{"compound": "Li2AuBi", "space_group": "P63/mmc", "method": "r2SCAN meta-GGA", "ρ_calc [g cm⁻³]": 8.02, "energy above the convex hull of competing phases [meV/atom]": 63, "cohesive energy [eV atom⁻¹]": 2.65, "N(EF) [per eV per atom]": 0.06}